Within r2SCAN+rVV10, CdMgSe2 (Pmmn) (on the lattice of PbMgSe2) is found to have a mean distance to the nearest neighbour of 2.592 Å and a mean distance from the Cd site to its 5 nearest neighbours of 3.034 Å.

The (100) surface of CaRhBi (Pnma) (10.9 Å film) was studied in r2SCAN meta-GGA, where its mean distance to the nearest neighbour equals 2.766 Å, its distance between the film's outermost nuclei equals 10.96 Å and its shortest distance between two atoms equals 2.611 Å.

Ru6Cd5P (Immm) (using the Ru6In5P cell parameters) was studied in r2SCAN meta-GGA, where its mean distance to the nearest neighbour equals 2.516 Å and its mean distance from the Cd site to its 14 nearest neighbours equals 2.970 Å.

Within DFT (PBEsol), the (100) Fe7Ni3 surface (C2/m) (18.8 Å thick film) is found to have a mean distance to the nearest neighbour of 2.437 Å, a distance between the film's outermost nuclei of 17.58 Å and a shortest distance between two atoms of 2.409 Å.